DFT results

Q: What does r²SCAN give for SnCd4S2Te3 in R3m?
A: The unit-cell volume (hexagonal axes) is 973.2 Å³ and the number of atoms in the cell is 30.

Q: What does HSEsol give for Sn$_{2}$Bi$_{2}$Te$_{5}$ in P-3m1?
A: The volume of the unit cell (Z = 1) is 293.1 Å³.